{"compound": "BaAlSb2O8", "space_group": "#164", "method": "HSE06 hybrid DFT", "lowest zone-center optical phonon frequency (negative if imaginary) [cm^-1]": -234.8}
{"compound": "Cu2CdGeSe2S2", "space_group": "Fmm2", "system": "Nd on Cd's site, in the growth that favours it most", "method": "r2SCAN with HSE06 band edges", "defect formation energy ΔH_D,q (q = +1, E_F = E_V) [eV]": 0.70, "defect formation energy ΔH_D,q (q = 0, E_F = E_V) [eV]": 1.91, "defect formation energy ΔH_D,q (q = -1, E_F = E_V) [eV]": 3.53}
{"compound": "monoclinic HfO2", "space_group": "P21/c", "system": "S on O's site next to interstitial Li", "method": "HSE06 hybrid DFT", "remark": "a level of S_O–Li_i may be missing", "spin magnetic moment in the +3 charge state [μB]": 0, "spin magnetic moment in the +1 charge state [μB]": 0}
{"compound": "SrTa2Pt2", "space_group": "#139", "method": "PET-OMat-S (machine-learned potential)", "lowest zone-center optical phonon frequency (negative if imaginary) [cm^-1]": 97.32}
{"compound": "AlTaO4", "space_group": "Pnc2", "method": "r2SCAN meta-GGA", "Raman shift of the strongest line [cm^-1]": 761, "percentage of the total Raman spectral area in the strongest line": 29, "scattering efficiency of the strongest Raman line [×10⁻⁹ per cm per sr]": 160, "Raman scattering efficiency dS/dΩ summed over all modes [×10⁻⁹ per cm per sr]": 560, "directionally averaged high-frequency permittivity": 4.32}
{"compound": "Ca5Ir2Zn5", "space_group": "#12", "system": "193Ir Mössbauer spectrum", "method": "r2SCAN meta-GGA", "Ir isomer shift relative to Ir metal [mm/s]": 1.60}
{"compound": "hexagonal La2O3", "space_group": "P-3m1", "system": "interstitial O", "method": "HSE06 hybrid DFT", "remark": "the host may rearrange around O_i(+2)", "spin magnetic moment in the +2 charge state [μB]": 0}
{"compound": "SrAl2O4", "space_group": "#173", "system": "Cr incorporated on the Al sublattice (Cr_Al), 6c position, (x, y, z) = (0.02, 0.34, 0.31)", "method": "r2SCAN with HSE06 band edges", "(3+/2+) thermodynamic transition level below the conduction band edge [eV]": 5.45, "(2+/+) thermodynamic transition level above the valence band edge [eV]": 1.46, "(2+/+) thermodynamic transition level below the conduction band edge [eV]": 4.37, "(+/0) thermodynamic transition level above the valence band edge [eV]": 3.54, "(+/0) thermodynamic transition level below the conduction band edge [eV]": 2.29}